DFT results

We ran HSE06 on Rh2Al3 in I4/mmm and found that its computed bandgap is 0.00 eV. When CuS2O6F2 (copper(II) fluorosulfate) in P-1, No. 2 is calculated with r²SCAN+rVV10, the avg. on-site spring constant k of Cu is 194 N/m, the avg. on-site spring constant k of S is 1276 N/m, the avg. on-site spring constant k of O is 405 N/m and the avg. on-site spring constant k of F is 225 N/m. When CePO4 (cerous phosphate) in P6_222, No. 180 (at 600 K) is calculated with r²SCAN+U, the frequency ω at which the normalized cumulative κL of 100 nm grains reaches 50% is 60 cm-1 and the frequency ω at which the normalized cumulative κL of 100 nm grains reaches 90% is 292 cm-1. We ran HSE06 on NaAg3Ti2Se6 in Cm, No. 8 and found that its computed smallest direct band-gap energy Eg,dir is 1.17 eV. We ran HSE06 on the Ag2AlBO4 (123) surface in I-4, No. 82 (outermost layer O (out of AgO), subsurface O, BO, Al and Ag, from the bulk band edges) and found that its surface ionization energy is 7.38 eV. When Mg3Ta2O8 in Cmce (at 300 K) is calculated with r2SCAN, the lattice thermal conductivity along the a axis is 9.1 W/(m·K), the lattice thermal conductivity along [010] is 7.0 W/(m·K) and the c-axis phonon thermal conductivity kph is 9.0 W/(m·K). When FeNiRh in I4mm, No. 107 is calculated with r2SCAN, the worst-axis resistivity scaling figure of merit ρ0 × λ is 12.0 ×10⁻¹⁶ Ω m² and the transport spin polarization is 83 %. We ran r²SCAN+rVV10 with HSE06 band edges on O-site Cl in C16H16O5S in P-1, No. 2 (site 2i at 0.1 0.23 0.45) (remark: further charges may be stable) and found that its unpaired electron number in the q = +1 state is 0.00 and its unpaired electron number in the q = 0 state is 1.